DFT results

1. Cu<sub>2</sub>TlInS<sub>4</sub> [I-4, No. 82], Cd replacing In (Cd<sub>In</sub>), substitution level 1/4: r2SCAN-L substitution energy 0.3 eV
2. CaV2O4 [Fddd]: r2SCAN+U shear modulus 31.1 GPa, Young's modulus 85.4 GPa, Poisson ratio 0.38, density 4.07 g/cm³, hydrostatic bulk modulus 70.6 GPa, universal anisotropy index 23